When nickel(II) chlorate (Ni(ClO<sub>3</sub>)<sub>2</sub>) [Pa-3, cubic] is calculated with r2SCAN+U, the unit cell volume (36 atoms) is 493.9 Å³ and the volume per atom is 13.72 Å³.

We ran DFT-LDA on Sr4SeTe3 [Cmmm] and found that its volume of the conventional unit cell (16 atoms) is 531.3 Å³.

We ran r2SCAN meta-GGA on Cs2RuF6 [P-3m1] and found that its cell volume (Z = 1) is 167.5 Å³ and its volume per atom is 18.62 Å³.

We ran DFT-LDA on SnGe<sub>7</sub>Se<sub>8</sub> [Cm, monoclinic] and found that its unit cell volume is 712.6 Å³, its number of formula units Z is 2 and its volume per atom is 22.27 Å³.

We ran r2SCAN meta-GGA on Be(ClO<sub>2</sub>)<sub>2</sub> [C2, monoclinic] and found that its conventional cell volume is 220.1 Å³, its number of atoms in the cell is 14 and its volume per atom is 15.72 Å³.

When Ta<sub>2</sub>VPt [P4<sub>2</sub>/mmc, tetragonal] is calculated with r2SCAN meta-GGA, the unit-cell volume is 130.9 Å³ and the number of formula units Z is 2.

We ran DFT (PBE) on TaMo [Cmmm, orthorhombic] and found that its volume of the unit cell is 203.5 Å³, its number of atoms in the cell is 12 and its volume per atom is 16.95 Å³.

We ran r2SCAN meta-GGA on AgBa<sub>2</sub>InTe<sub>4</sub> [I-42m, tetragonal] and found that its cell volume is 540.3 Å³, its number of formula units Z is 2 and its volume per atom is 33.77 Å³.

We ran Stillinger-Weber (force field) on ZnCd3Hg6S2Te8 [Cm] and found that its unit cell volume is 1249 Å³, its number of formula units Z is 2 and its volume per atom is 31.23 Å³.

We ran PET-OMAD-S (machine-learned potential) on AlIn<sub>3</sub>Sb<sub>2</sub>As<sub>2</sub> [Pm, monoclinic] and found that its unit cell volume is 239.0 Å³ and its number of atoms in the cell is 8.

When InPS4 [I-4] is calculated with r2SCAN+rVV10, the cell volume (Z = 2) is 288.4 Å³.

We ran rev-vdW-DF2 on AgNCO [P2<sub>1</sub>/m, monoclinic] and found that its unit cell volume is 119.6 Å³ and its number of atoms in the cell is 8.